HSE06 + SOC gives the junction between In0.5625Ga0.4375As and In0.25Ga0.75As (substrate: In0.25Ga0.75As(001)) an electron barrier from the first layer into the second of 0.129 eV, a hole barrier from the first layer into the second of 0.105 eV, a calculated first layer's gap of 0.648 eV and a calculated second layer's gap of 0.883 eV.

r²SCAN gives Nb6C5 [P3112, trigonal] a states at the Fermi level of 0.32 per eV per atom.

GGA-PBEsol predicts that Ir2CaSiGe [I4mm, tetragonal] has a lowest optical phonon at the zone centre (negative if imaginary) of 124.0 cm⁻¹.

r²SCAN predicts that TmTbCF2 [P3m1, trigonal] has a formation energy of -2.7 eV per atom.

r²SCAN gives YTa3O9 [P21/m] (remark: has imaginary modes) a most imaginary phonon frequency of -37 cm-1 and a highest phonon frequency of 966 cm-1.

r2SCAN+U predicts that Sn2FeCaO6 [P42/nmc, tetragonal] has a highest phonon frequency of 725 cm-1, a highest longitudinal phonon frequency at gamma of 721 cm-1, a mean phonon frequency of 340 cm-1, a Debye temperature of the mean phonon frequency of 652 K, a widest phonon gap of 0 cm-1 and a zero point energy of 63.2 meV/atom.

HSE gives Ga2NP [P3m1, trigonal] a volume of 16 Å³ per atom.

an optimally tuned hybrid (PBE-based) gives MgZn2Se3 [Cmc21] a tuned share of exact exchange at short range of 40.6 % and a spread of the Wannier function that it's tuned on of 2.25 Å².

r²SCAN gives SnSc3S6 [R-3, rhombohedral] a gap slope with pressure of -47.8 meV/GPa, a calculated gap slope with log volume of 3.41 eV, a calculated least direct gap slope with log volume of 3.41 eV and a hydrostatic bulk modulus of 71.3 GPa.

r²SCAN predicts that Ba3Ca4 [I4/mmm] has a largest atomic moment of 0.10 μB, a magnetisation of 0.00 T and a size of the spin polarisation at Fermi level of 0.00 %.

r2SCAN + SOC gives holes in Ca2Ge7O16 [P-4b2, tetragonal] (remark: The holes are so heavy that they may hop rather than move in bands, which the calculation assumes) a Seebeck coefficient at 900 K (doping 1e+18 per cm³) of 859 μV/K, a Seebeck coefficient at 900 K (doping 1e+19 per cm³) of 661 μV/K, a Seebeck coefficient at 900 K (doping 1e+20 per cm³) of 462 μV/K and a Seebeck coefficient at 900 K (doping 1e+21 per cm³) of 265 μV/K.

r²SCAN predicts that Ge2Pb5C [Pmm2] has a volume of 28 Å³ per atom.

GGA-PBEsol predicts that Bi2SrBa2 [P-3m1, trigonal] has a shear modulus (Hill average) of 11.26 GPa, a Young's modulus (Hill average) of 29.61 GPa, an elastic constant C11 of 43.45 GPa, an elastic constant C12 of 24.05 GPa, an elastic constant C13 of 16.29 GPa and an elastic constant C33 of 41.33 GPa.

r2SCAN+rVV10 predicts that the Nb3B4 (101) (Immm)/YGa2 (11-20) (P6/mmm) interface has a work of separation of 3.49 J/m², a shortest distance across of 2.23 Å and a contact potential of -0.353 eV.

r2SCANh predicts that Mg4V3O7 [R-3] has a largest atomic moment of 2.18 μB, a magnetisation of 0.00 T and a lead of parallel spins over the best other order of -255 meV per magnetic atom.

r²SCAN gives SnPd2La2 [P4/mbm, tetragonal] a reflectance (450 nm) of 44 %, a reflectance (550 nm) of 41 %, a reflectance (633 nm) of 48 % and a reflectance (650 nm) of 49 %.

r²SCAN gives Al3Pt2Ca2 [C2/m, monoclinic] a mean Bader charge (Ca) of 1.38 e, a mean Bader charge (Pt) of -3.39 e and a mean Bader charge (Al) of 1.34 e.

r2SCAN+rVV10 predicts that Cs2SbAs [Imm2, orthorhombic] has an electron density of states mass of 0.54 m_e, an effective density of conduction states at 300 K of 1e+19 per cm³, a distance to the next conduction band of 1.73 eV, a hole mass of 2.1 m_e, a hole density of states mass of 3.6 m_e and an effective density of valence states at 300 K of 1.7e+20 per cm³.

r²SCAN gives AlBNP [P3m1, trigonal] (-2% uniaxial strain along [1-100]) a lowest optical phonon at the zone centre (negative if imaginary) of 192.9 cm⁻¹, a mean lattice thermal conductivity at 300 K of 227.6 W/(m K), a lattice thermal conductivity across the c axis at 300 K of 268.4 W/(m K), a lattice thermal conductivity along the c axis at 300 K of 145.8 W/(m K) and a mean lattice thermal conductivity at 300 K with a single isotope of each element of 233.6 W/(m K).

r²SCAN predicts that the C-F pair (C_O–F_i) in monoclinic hafnium(IV) oxide [P21/c, monoclinic] (remark: C_O–F_i(+1) can rearrange into a lower defect; C_O–F_i can rearrange into a lower defect) has a transition level above valence band (+1/0) of 2.47 eV.

HSE gives BiGdO4 [P21/c, monoclinic] a calculated least direct gap of 2.25 eV and a calculated band gap with spin-orbit coupling of 2.21 eV.

r²SCAN gives NpFe [Fd-3m] a site moments (Np) of 2.93 μB and a site moments (Fe) of -2.43 μB.

r²SCAN predicts that BaCu2P2S6 [P-1] has a gap slope with pressure of 20.1 meV/GPa, a calculated gap slope with log volume of -0.72 eV, a calculated least direct gap slope with log volume of -0.86 eV and a hydrostatic bulk modulus of 36.1 GPa.

r²SCAN gives SnZnAsP [Cc, monoclinic] an electron mass (at 18° from c) of 0.064 m_e, an electron mass (along b) of 0.069 m_e and an electron mass (at 18° from the normal to the bc plane) of 0.077 m_e.